| Compound | Space group | Functional | Unit cell volume [Å³] | Number of atoms in the cell |
|---|---|---|---|---|
| Hf | No. 229 | r²SCAN | 44.08 | 2 |